Simulation summary

DFT (r2SCAN) predicts that the H interstitial (H(i)) in Fe4MnSi3 (space group Amm2) has a binding energy of one added H atom of 0.11 eV, a volume that one added H atom takes up of -0.2 Å³, a change of the cell's net moment with one H atom added of -0.67 μB and a net moment lost on adding one H atom of 0.67 μB.
DFT (r2SCAN) gives the H interstitial (H(i)) in praseodymium hexaboride (PrB6) (space group Pm-3m) (remark: 4f moments left out) a binding energy of one added H atom of -1.58 eV, a volume that one added H atom takes up of 3.4 Å³ and a change of the cell's net moment with one H atom added of 0.00 μB.
DFT (r2SCAN) predicts that the H interstitial (H(i)) in FeMo20Si42 (space group P2) has a binding energy of one added H atom of -1.78 eV, a volume that one added H atom takes up of 3.6 Å³ and a change of the cell's net moment with one H atom added of 1 μB.
DFT (r2SCAN) predicts that interstitial H in Y2Mg7Sn (space group P4/mmm) has a binding energy of one added H atom of 0.94 eV, a volume that one added H atom takes up of -2.2 Å³ and a change of the cell's net moment with one H atom added of 1.42 μB.